monoclinic La4CoNi (P21/m, monoclinic) | r²SCAN | atomic volume: 29 A^3/atom